{"formula": "cubic V-Rh-Ga compound VRhGa2", "sg": "#225", "xc": "r2SCAN", "energy above hull [meV/atom]": 21, "cohesive energy [eV/atom]": 4.45, "states at Fermi level [per eV per atom]": 0.36, "unenhanced Sommerfeld coefficient [mJ/(mol K²)]": 3.40, "density [g/cm³]": 8.68}
{"formula": "L12 La3In", "sg": "#221", "xc": "r2SCAN", "energy above hull [meV/atom]": 6, "cohesive energy [eV/atom]": 3.93, "states at Fermi level [per eV per atom]": 1.19, "unenhanced Sommerfeld coefficient [mJ/(mol K²)]": 11.24, "density [g/cm³]": 6.73}
{"formula": "trigonal Ta6CN", "sg": "#163", "xc": "r2SCAN", "energy above hull [meV/atom]": 108, "cohesive energy [eV/atom]": 8.07, "states at Fermi level [per eV per atom]": 0.79, "unenhanced Sommerfeld coefficient [mJ/(mol K²)]": 14.88, "density [g/cm³]": 15.47, "formation energy with spin-orbit coupling [eV/atom]": -0.564}
{"formula": "cubic Ti-Ni-Rh-Sn compound TiNiRhSn", "sg": "#216", "xc": "r2SCAN", "energy above hull [meV/atom]": 88, "cohesive energy [eV/atom]": 5.06, "states at Fermi level [per eV per atom]": 0.86, "unenhanced Sommerfeld coefficient [mJ/(mol K²)]": 8.12, "density [g/cm³]": 9.12, "formation energy with spin-orbit coupling [eV/atom]": -0.544}
{"formula": "trigonal CeZnSiH", "sg": "#156", "xc": "r2SCAN", "energy above hull [meV/atom]": 0.0, "cohesive energy [eV/atom]": 3.76, "states at Fermi level [per eV per atom]": 0.05, "unenhanced Sommerfeld coefficient [mJ/(mol K²)]": 0.44, "density [g/cm³]": 5.90}
{"formula": "orthorhombic yttrium molybdenum carbide Y5Mo2C7", "sg": "#65", "xc": "r2SCAN", "energy above hull [meV/atom]": 0.0, "cohesive energy [eV/atom]": 6.55, "states at Fermi level [per eV per atom]": 0.24, "unenhanced Sommerfeld coefficient [mJ/(mol K²)]": 8.0, "density [g/cm³]": 5.85}
{"formula": "monoclinic uranium zirconium carbide U3ZrC4", "sg": "#13", "xc": "r2SCAN", "energy above hull [meV/atom]": 24, "cohesive energy [eV/atom]": 6.99, "states at Fermi level [per eV per atom]": 0.70, "unenhanced Sommerfeld coefficient [mJ/(mol K²)]": 13.20, "density [g/cm³]": 11.85, "formation energy with spin-orbit coupling [eV/atom]": -0.496}
{"formula": "monoclinic La-Mg-Pt-Al compound La2Mg3Pt2Al", "sg": "#8", "xc": "r2SCAN", "energy above hull [meV/atom]": 9, "cohesive energy [eV/atom]": 4.30, "states at Fermi level [per eV per atom]": 0.47, "unenhanced Sommerfeld coefficient [mJ/(mol K²)]": 8.88, "density [g/cm³]": 7.02, "formation energy with spin-orbit coupling [eV/atom]": -0.799}
{"formula": "MnAg4Au4", "sg": "I4/mmm", "xc": "r2SCAN", "energy above hull [meV/atom]": 61, "cohesive energy [eV/atom]": 3.24, "states at Fermi level [per eV per atom]": 0.30, "unenhanced Sommerfeld coefficient [mJ/(mol K²)]": 6.30, "density [g/cm³]": 13.64, "formation energy with spin-orbit coupling [eV/atom]": -0.081}
{"formula": "orthorhombic Mo5SiP2", "sg": "#71", "xc": "r2SCAN", "energy above hull [meV/atom]": 117, "cohesive energy [eV/atom]": 5.35, "states at Fermi level [per eV per atom]": 0.59, "unenhanced Sommerfeld coefficient [mJ/(mol K²)]": 11.12, "density [g/cm³]": 8.06}
{"formula": "triclinic magnesium palladium telluride MgPd8Te2", "sg": "#2", "xc": "r2SCAN", "energy above hull [meV/atom]": 50, "cohesive energy [eV/atom]": 3.90, "states at Fermi level [per eV per atom]": 0.39, "unenhanced Sommerfeld coefficient [mJ/(mol K²)]": 10.0, "density [g/cm³]": 10.06, "formation energy with spin-orbit coupling [eV/atom]": -0.336}
{"formula": "tetragonal Zr-V-Ga compound ZrV2Ga2", "sg": "#139", "xc": "r2SCAN", "energy above hull [meV/atom]": 62, "cohesive energy [eV/atom]": 4.55, "states at Fermi level [per eV per atom]": 0.48, "unenhanced Sommerfeld coefficient [mJ/(mol K²)]": 5.60, "density [g/cm³]": 6.77}